{"formula": "IrRh2Ga3", "sg": "#123", "xc": "PET-OMat-S (machine-learned potential)", "cell volume (6 atoms) [Å³]": 84.68, "volume per atom [Å³]": 14.11}